{"formula": "tetragonal V4WMo5", "sg": "P4/mmm, No. 123", "xc": "r²SCAN", "calculated band gap [eV]": 0.00}
{"formula": "melt-quenched amorphous GeTeSe (atomic ratio Ge:Te:Se = 15:50:35)", "xc": "r2SCAN+rVV10", "remark": "a learned potential made the glass", "static permittivity ε_s": 16.9}
{"formula": "orthorhombic LaGeSb", "sg": "Cmcm, No. 63", "xc": "r2SCAN+rVV10", "unscreened plasma frequency [eV]": 4.35, "√⟨v_F²⟩ [×10⁵ m/s]": 8.25, "λ × ρ_0 [×10⁻¹⁶ Ω m²]": 24.2, "minimum plasma frequency [eV]": 1.49, "plasma frequency along the direction where it is highest [eV]": 5.74, "product of resistivity and electron mean free path along the most favourable axis [×10⁻¹⁶ Ω m²]": 15.3}
{"formula": "film of body-centered cubic Ta(110) on cubic ZrMo2(111), coincidence cell 2", "xc": "r2SCAN+rVV10", "interface separation energy [J/m2]": 5.75, "shortest interfacial contact distance [angstrom]": 2.57, "work function of Ta minus that of ZrMo2 [eV]": 0.261}